According to r2SCAN+rVV10 shifted to the HSE06 gap, C5H4O2N2 [P21] has an index of refraction at 589 nm along a principal axis tilted 28° from a of 1.48, an index of refraction at 589 nm for light polarized 24° from the c-axis of 1.93 and a refractive index along the b axis at 589 nm of 1.94.